formula & symmetry & system & functional & result \\
\hline
CaMgP2O7 & P-1 & Mg vacancy, in the growth that favours it most & r2SCAN with HSE06 band edges & E_form (EF at midgap) -0.12 eV \\
Hf4AuGaN2 & P-6m2 & - & r2SCAN & absorption cross section per unit volume of a small sphere in water from 400 to 700 nm 16 μm²/μm³; absorption cross section per unit volume of a small sphere in water from 700 to 1350 nm 4.4 μm²/μm³ \\